Computed values

VMnRuGa (space group P4mm)
functional: r2SCAN meta-GGA
μ_V: -1.39 μB
μ_Mn: 3.29 μB
μ_Ru: 0.35 μB
μ_Ga: -0.04 μB